With r²SCAN, we obtain for orthorhombic Al2GeO5 in Cmcm a ρ_calc of 4.35 g/cm³, an energy relative to the most stable decomposition products of 58 meV/atom and a cohesive energy Ec of 5.86 eV per atom.

With a learned potential, we obtain for a-MgSiTiOxNy (Mg:Si:Ti = 48:45:7, O:N = 88:12) a volumetric mass density of 2.784 g/cm³, an atomic density (N) of 81.201 atoms/nm³ and a mean cation co-ordination number of 4.479.